Q: What does PBE give for Au on Pd(100) at +2% strain, at 360 K and 0.2 ML/s?
A: The adatom diffusion barrier on a flat terrace is 0.633 eV and the barrier for diffusion down a step is 0.529 eV.

Q: What does PBE give for Cu on Pd(100) (strain −2%, substrate temperature 289 K, deposition rate 0.001 ML/s)?
A: The adatom diffusion barrier on a flat terrace is 0.634 eV and the barrier for diffusion down a step is 0.487 eV.